Computed values

## monoclinic RuSbTe (space group P21)
r2SCAN results
hole mass (at 2° from a): 0.92 m_e
hole mass (along b): 1.1 m_e
hole mass (at 2° from the normal to the ab plane): 3.5 m_e

## tetragonal CoCu4Ni3 (space group P-4m2), Fe_Co defect, 1 out of 4
r2SCAN results
density of states within about 0.4 eV of the Fermi level: 0.777 states/eV per atom
spin polarisation near the Fermi level: -55.98 %
net spin moment of the cell: 14.62 μB
largest spin moment on one atom: 3.213 μB